First-principles data

r2SCAN predicts that Cu3Nb2O8 (P-1) has a ΔHf of -1.88 eV per atom. r2SCAN gives Zn2PdMg8 (C2/m) an absolute value of the nuclear quadrupole coupling constant of zinc of 6.16 MHz and a highest Zn NQR frequency of 1.74 MHz. r²SCAN+rVV10 shifted to the HSE06 gap predicts that Tl2CaThTe4 (P2/m) has a RI at 589 nm (almost normal to the bc plane) of 3.37, a refractive index for 589 nm light polarised parallel to the b-axis of 3.43 and a principal index of refraction at λ = 589 nm with vibration direction 4° from c of 3.58. r2SCAN gives BiSc6As2Se3 (C2/m) a DOS at the Fermi level (SOC included) of 0.43 per eV per atom. r²SCAN with HSE06 band edges gives an oxygen monovacancy (V_O) in fergusonite lutetium tantalate (C2/c) (Wyckoff site 8f, x = 0.25, y = 0.47, z = 0.22) an E(2-/-) - E_VBM of 5.59 eV and an E_CBM - E(2-/-) of 0.13 eV. r²SCAN+D3(BJ) gives Al2ZnGeO6 (P-3m1) a reflectance at 589 nm of 7.710 %, a refractive index n (λ = 589 nm) of 1.768, an extinction coefficient at 589 nm of 0.023, a refractive index n (λ = 193 nm) of 2.068 and an extinction coefficient at 193 nm of 0.346. r2SCAN gives Gd5O4(SeO3)2Br3 (C2/m) a C11 of 150 GPa, a C12 of 68.1 GPa, a C13 of 26.2 GPa, a C22 of 154 GPa, a C23 of 21.4 GPa and a C33 of 78.9 GPa. r2SCAN gives AlY2Si2 (Immm) a λep of 0.39, a proportion of the total e-ph coupling strength λ carried by the three lowest-lying branches of 20 %, a superconducting transition temperature of 0.34 K, an anisotropic Tc of 0.42 K, a McMillan Tc of 0.39 K and a critical temperature Tc estimated with the Allen–Dynes equation of 0.40 K. optPBE-vdW gives Ba2FeH6 (Fm-3m) a calculated direct band gap of 1.285 eV. LDA gives GaBiTe2 (R-3m) a C44 of 53.38 GPa, a Poisson's ratio (Voigt–Reuss–Hill average) of 0.210, a polycrystalline longitudinal sound velocity of 3.432 km s⁻¹, a transverse sound velocity vt of the polycrystalline aggregate of 2.078 km s⁻¹ and an elastic-constant Debye temperature TD of 221.5 K. r2SCAN predicts that Ta2Y3N5O2 (I4/mmm) (at 10 gigapascals) has an electron effective mass of 0.16 m0. HSE06 predicts that ordered Ge0.7Si0.3 (R3m) (biaxially strained by +2.4% in the (11-20) plane) has a V/N of 22.9 Å^3/atom.